* ordered GeSe0.5S0.5 (Pmc2_1, no. 26), As dopant on a Ge site, Wyckoff position 2b at (0.5, 0.36, 0.25), most favourable chemical potential limit for the defect: r2SCAN+rVV10 with HSE06 band edges (remark: further charges may be stable) formation energy E_f of the defect with charge +1 for a Fermi level at the top of the valence band 0.26 eV, formation energy E_f of the defect with charge 0 for a Fermi level at the top of the valence band 1.29 eV, formation energy E_f of the defect with charge -1 for a Fermi level at the top of the valence band 2.18 eV
* LaOS (Cmce, no. 64), vacant La site, Δμ at the growth limit of lowest defect ΔHf: r2SCAN with HSE06 band edges (remark: further charges may be stable) formation energy E_f of the defect with charge -3 for a Fermi level at the top of the valence band 4.72 eV
* SrSnO3 (Imma), Sr vacancy, in the growth that favours it most: r2SCAN with HSE06 band edges (remark: The perfect crystal gains by a distortion that a defect or a carrier set off in another calculation, so it is probably unstable at 0 K, and these numbers are for the undistorted form) formation energy E_f of the defect with charge +2 for a Fermi level at the top of the valence band 3.06 eV, formation energy E_f of the defect with charge -1 for a Fermi level at the top of the valence band 5.08 eV, formation energy E_f of the defect with charge -2 for a Fermi level at the top of the valence band 6.31 eV
* BaGa(BO3)F2 (P6_3/m, no. 176), Be dopant on a B site, Δμ at the growth limit of lowest defect ΔHf: r2SCAN with HSE06 band edges formation energy E_f of the defect with charge 0 for a Fermi level at the top of the valence band 2.42 eV, formation energy E_f of the defect with charge -1 for a Fermi level at the top of the valence band 4.64 eV
* LaGeBO5 (P31), La vacancy, in the growth that favours it most: r2SCAN with HSE06 band edges (remark: further charges may be stable) formation energy E_f of the defect with charge +1 for a Fermi level at the top of the valence band 5.11 eV, formation energy E_f of the defect with charge 0 for a Fermi level at the top of the valence band 6.55 eV, formation energy E_f of the defect with charge -1 for a Fermi level at the top of the valence band 7.91 eV, formation energy E_f of the defect with charge -2 for a Fermi level at the top of the valence band 9.42 eV, formation energy E_f of the defect with charge -3 for a Fermi level at the top of the valence band 11.53 eV
* Ba4In2Te2Se5 (P4/mbm, no. 127), interstitial H atom, Δμ at the growth limit of lowest defect ΔHf: r2SCAN+rVV10 with HSE06 band edges formation energy E_f of the defect with charge +1 for a Fermi level at the top of the valence band 0.03 eV, formation energy E_f of the defect with charge -1 for a Fermi level at the top of the valence band 3.71 eV
* CdSb-type ZnAs, C dopant on an As site, Δμ at the growth limit of lowest defect ΔHf: r2SCAN with HSE06 band edges formation energy E_f of the defect with charge 0 for a Fermi level at the top of the valence band 3.07 eV, formation energy E_f of the defect with charge -1 for a Fermi level at the top of the valence band 3.08 eV
* AgCuIn2S4 (I-42m, no. 121), interstitial H atom, Δμ at the growth limit of lowest defect ΔHf: r2SCAN with HSE06 band edges formation energy E_f of the defect with charge +1 for a Fermi level at the top of the valence band 0.66 eV, formation energy E_f of the defect with charge 0 for a Fermi level at the top of the valence band 1.72 eV, formation energy E_f of the defect with charge -1 for a Fermi level at the top of the valence band 3.10 eV